First-principles data

[r²SCAN+SOC] lanthanum magnesium aluminum sulfide La3MgAlS7 (P63), mobile electrons: Seebeck coefficient at 900 K (doping 1e+18 per cm³) = -674 μV/K, Seebeck coefficient at 900 K (doping 1e+19 per cm³) = -476 μV/K, Seebeck coefficient at 900 K (doping 1e+20 per cm³) = -279 μV/K, Seebeck coefficient at 900 K (doping 1e+21 per cm³) = -97 μV/K
[PBEsol] InGa4P4Sb (Imm2): lowest optical phonon at the zone centre (negative if imaginary) = 32.82 cm⁻¹
[r2SCAN] Sc2IrO6 (P42/mnm): volume = 11.7 Å³ per atom
[r2SCAN] scandium niobium oxide Sc11Nb3O24 (P1): energy of formation = -3.61 eV per atom